DFT results

WZrS3Se (Pm, no. 6); r2SCAN+rVV10; unit cell dimension a: 5.991 Å; b-axis length: 3.439 Å; unit cell dimension c: 6.001 Å; theoretical density: 6.046 g/cm^3; nearest-neighbor distance averaged over all atoms: 2.477 Å; β angle of the conventional unit cell: 90.26 °